{"compound": "triclinic C₁₆H₁₆CuN₂O₅", "space_group": "P1̄", "method": "r²SCAN+rVV10", "volume of the conventional unit cell [Å³]": 744.0, "number of formula units Z": 2}
{"compound": "hexagonal lithium molybdenum selenide (LiMo₃Se₃)", "space_group": "P6₃/m", "method": "DFT-r2SCAN", "unit cell volume [Å³]": 312.6, "number of formula units Z": 2}
{"compound": "trigonal MoNbSe₂Te₂", "space_group": "P3m1", "method": "r²SCAN+rVV10", "unit cell volume [Å³]": 142.3, "number of formula units Z": 1}
{"compound": "orthorhombic intermetallic Mg₃In₂Pb₃", "space_group": "Immm", "method": "SG4", "unit cell volume (16 atoms) [Å³]": 404.4}
{"compound": "tetragonal intermetallic Au₅Pt", "space_group": "P4/mmm", "method": "DFT-r2SCAN", "conventional cell volume [Å³]": 102.7, "number of formula units Z": 1}
{"compound": "rhombohedral lead titanium oxide (PbTiO₃)", "space_group": "R3m", "method": "DFT-PBEsol", "volume of the conventional unit cell (hexagonal axes) [Å³]": 184.7, "number of atoms in the cell": 15}
{"compound": "rhombohedral potassium lanthanum cadmium sulfide (KLaCd₂S₄)", "space_group": "R3̄m", "method": "r²SCAN+rVV10", "cell volume (hexagonal axes, 24 atoms) [Å³]": 646.3}
{"compound": "rhombohedral Cd₂Mg₃STe₄", "space_group": "R3m", "method": "AM05", "unit cell volume (hexagonal axes) [Å³]": 971.9, "number of formula units Z": 3}
{"compound": "cubic silver phosphide (Ag₇P)", "space_group": "Fm3̄m", "method": "BLYP", "unit cell volume [Å³]": 611.9, "number of formula units Z": 4, "volume per atom [Å³]": 19.12}
{"compound": "triclinic AgCuCdSnSe₂S₂", "space_group": "P1", "method": "DFT-PBEsol", "volume of the unit cell (Z = 1) [Å³]": 190.1}
{"compound": "K4H3F", "space_group": "I4/mmm", "method": "r²SCAN+SOC", "unit-cell volume (16 atoms) [Å³]": 341.6}
{"compound": "orthorhombic iron boride (FeB₄)", "space_group": "Pnnm", "method": "DFT-r2SCAN", "unit cell volume (Z = 2) [Å³]": 71.10}
{"compound": "CdHgSTe", "space_group": "R3m", "method": "PET-OMAD-S (machine-learned potential)", "conventional cell volume (hexagonal axes, 12 atoms) [Å³]": 355.1}
{"compound": "monoclinic indium gallium arsenide (In₅GaAs₆)", "space_group": "Cm", "method": "DFT-PBE", "unit cell volume [Å³]": 686.1, "number of formula units Z": 2, "volume per atom [Å³]": 28.59}
{"compound": "trigonal W₃ZrS₄Se₄", "space_group": "P3m1", "method": "GFN1-xTB (tight binding)", "cell volume V (12 atoms) [Å³]": 227.4}
{"compound": "monoclinic indium aluminum antimonide (In₃AlSb₄)", "space_group": "Pc", "method": "DFT-r2SCAN", "conventional cell volume [Å³]": 538.7, "number of formula units Z": 2, "volume per atom [Å³]": 33.67}